Calculated properties

* Ba2ZnSeO6 (#225): r2SCAN meta-GGA median optical excitation energy 7.609 eV
* Cu2ZnSiTe4 (#39): DFT (PBEsol) median optical excitation energy 2.946 eV, total energy with respect to the I-42m-ordered phase 3.295 meV per atom
* ilmenite-type zinc tin trioxide (#148), +0.75% [11-20]/[0001] shear strain: r2SCAN meta-GGA median optical excitation energy 9.107 eV, strain-induced change in total energy 0.070 meV per atom, τ 0.240 GPa
* double perovskite Sr2AlTaO6 (Fm-3m), +1.5% biaxial strain in the (110) plane, other dimensions held: DFT (PBEsol) median optical excitation energy 8.439 eV, strain-induced change in total energy 6.626 meV per atom, direction-averaged in-plane stress σ_ip (positive for tension) 6.172 GPa
* CaBi2TiO6 (calcium bismuth titanium oxide) (#146), at 8 gigapascals: r2SCAN meta-GGA median optical excitation energy 6.371 eV
* CaMgPN3 (#8), 2/2 superlattice: r2SCAN meta-GGA median optical excitation energy 8.843 eV
* Au2CuAgS8 (gold copper silver sulfide) (#3): LC-ωPBE median optical excitation energy 9.107 eV
* Ba2BiTaO6 (R-3), at 6 GPa: revTPSS median optical excitation energy 6.769 eV
* cubic lanthanum aluminum oxide (#221): r2SCAN meta-GGA median optical excitation energy 9.509 eV
* Sn6SiO8 (#216): LAK median optical excitation energy 5.342 eV
* Cs2AgSbF6 (#225): TASK median optical excitation energy 12.52 eV
* PbHfSe3 (lead hafnium selenide) (#38): DFT (PBEsol) median optical excitation energy 2.756 eV
* KInC2O6 (#148): HSE06+BSE median optical excitation energy 10.27 eV
* Cd5HgSSe5 (P3m1): r2SCAN meta-GGA median optical excitation energy 4.817 eV
* Ba2SiGeN4 (I-4): LAK median optical excitation energy 7.264 eV
* copper(I) aluminate (#166): DFT (PBEsol) median optical excitation energy 6.583 eV
* cadmium metastannate (#167), (0001)-plane biaxial strain: -2%: DFT (PBEsol) median optical excitation energy 7.751 eV, strain-induced change in total energy 11.27 meV per atom, direction-averaged in-plane stress σ_ip (positive for tension) -7.194 GPa
* 2H-tungsten(IV) telluride, at 3 gigapascals: HSE06+BSE median optical excitation energy 3.305 eV
* Mg2ZnAs2 (magnesium zinc arsenide) (#156): r2SCAN+D3(BJ) median optical excitation energy 4.134 eV